Zr$_{3}$Pd$_{2}$NiAl$_{3}$ (No. 189) by DFT (r2SCAN) => unit-cell volume (Z = 1) 153.6 Å³
Pb6SSe3Te2 (C2/m) by DFT-PBEsol => cell volume 710.4 Å³, number of atoms in the cell 24